{"compound": "BiPO4", "space_group": "Cm", "method": "DFT (r2SCAN)", "calculated density [g/cm³]": 6.28, "energy of cohesion [eV atom⁻¹]": 4.91, "measured": "BiPO4 (P21/m): density 6.323 g/cm³"}
{"compound": "NaIn", "space_group": "Fd3̄m", "method": "DFT-PBEsol", "remark": "doubtful", "resistivity ρ at 300 K [uOhm cm]": 25.6}